[DFT (r2SCAN)] orthorhombic Ti5NbIn6 (Immm): EFG tensor eigenvalue Vzz for Nb = 3.28 ×10²¹ V/m², Nb-site field-gradient asymmetry parameter = 0.04, size of the Nb NMR quadrupolar coupling CQ = 25.4 MHz, maximum niobium nuclear quadrupole resonance (NQR) frequency = 4.23 MHz
[r2SCAN+rVV10] Cs4OIBr (P21/m): EFG tensor eigenvalue Vzz for O = -1.04 ×10²¹ V/m², O-site field-gradient asymmetry parameter = 0.45, size of the O NMR quadrupolar coupling CQ = 0.641 MHz, maximum oxygen nuclear quadrupole resonance (NQR) frequency = 0.186 MHz, EFG tensor eigenvalue Vzz for I = -3.99 ×10²¹ V/m², I-site field-gradient asymmetry parameter = 0.87